Simulation summary

* TaNiIrAl [I-4m2]: r²SCAN net magnetization 0.25 μ_B/atom
* vacancy-ordered double perovskite Br6Cs2Ti: r²SCAN+rVV10 me* (DOS) 6.9 m0, effective conduction band density of states (300 K) 4.6e+20 cm⁻³, energy offset of the second conduction band from the first 0.00 eV, effective mass of a hole (m*h) 1.7 m0, hole DOS effective mass 6.2 m0, hole effective density of states (Nv) at 300 K 3.9e+20 cm⁻³